First-principles data

| Compound | Space group | Case | Functional | Result |
|---|---|---|---|---|
| Hf3STe5 | P3m1 | - | r²SCAN+D3(BJ) | density of states within about 0.2 eV of the Fermi level 0.166 states/eV per atom |
| RuCo₃Ni₂ | Amm2 | - | PBEsol | density of states within about 0.2 eV of the Fermi level 1.200 states/eV per atom; spin polarisation near the Fermi level -28.51 %; largest spin moment on one atom 1.507 μB |
| (110)-oriented ZrTi₂V₂N₅ surface | I4/mmm | 8.5 Å film | r2SCAN | density of states within about 0.2 eV of the Fermi level 0.535 states/eV per atom |
| Ti₃CoPd₂Ge₃ | Amm2 | +1% biaxial strain in the (001) plane, other dimensions held | r2SCAN | density of states within about 0.2 eV of the Fermi level 0.758 states/eV per atom; energy relative to the unstrained cell 3.213 meV/atom; mean in-plane stress, positive in tension 3.591 GPa |
| LaZrSi₃ | P6₃/mmc | - | TPSS | density of states within about 0.2 eV of the Fermi level 0.247 states/eV per atom |
| ScHfZrTi₅ | Amm2 | - | r2SCAN | density of states within about 0.2 eV of the Fermi level 0.789 states/eV per atom |
| Y₃RhAgPdGa₃ | P6̄ | +1.5% uniaxial strain along [11-20] | r2SCAN | density of states within about 0.2 eV of the Fermi level 0.742 states/eV per atom; energy relative to the unstrained cell 0.924 meV/atom; uniaxial stress, positive in tension 0.926 GPa |
| YGa₂Ge₂ | P3̄m1 | - | vdW-DF2 | density of states within about 0.2 eV of the Fermi level 0.327 states/eV per atom |